Computed values

## KBiPt2O6 in Cm
r²SCAN+rVV10 results
conventional cell volume: 339.4 Å³
number of atoms in the cell: 20

## Mg7Co2O9 (magnesium cobalt oxide) in Cmmm, #65
HSE06 hybrid DFT results
volume of the unit cell: 672.5 Å³
number of atoms in the cell: 72

## Ti6Sn7O26 in P21/c
r2SCAN meta-GGA results
volume of the unit cell (Z = 2): 875.9 Å³
volume per atom: 11.23 Å³

## Nb2OsB2 (niobium osmium boride) in P4/mnc, #128
DFT (PBEsol) results
volume of the unit cell: 235.0 Å³
number of atoms in the cell: 20
volume per atom: 11.75 Å³

## Mg-Sc-Cu-Zn compound MgScCuZn in F-43m, #216
DFT (PBEsol) results
unit cell volume: 261.5 Å³
number of atoms in the cell: 16
volume per atom: 16.34 Å³

## C3N6Sc2 in C2/m, #12
DFT (PBEsol) results
unit cell volume: 236.3 Å³
number of formula units Z: 2

## Ir3S8 (iridium sulfide) in R-3, #148
r2SCAN meta-GGA results
cell volume V (hexagonal axes): 552.2 Å³
number of formula units Z: 3

## ordered Ga0.5Al0.5Bi in R3m, #160
PET-OMat-S (machine-learned potential) results
volume of the conventional unit cell (hexagonal axes, 12 atoms): 405.2 Å³

## simple cubic Si
DFT (PBE) results
unit cell volume: 16.30 Å³
number of atoms in the cell: 1

## BrI2Na3 in Cc, #9
MACE-MPA-0 (machine-learned potential) results
conventional cell volume: 1019 Å³
number of formula units Z: 4

## elpasolite Cl6Cs2FeNa
vdW-DF2 results
conventional cell volume (Z = 4): 1174 Å³

## Zr2TiN3 (zirconium titanium nitride) in P-3m1, #164
r2SCAN meta-GGA results
volume of the unit cell (6 atoms): 67.44 Å³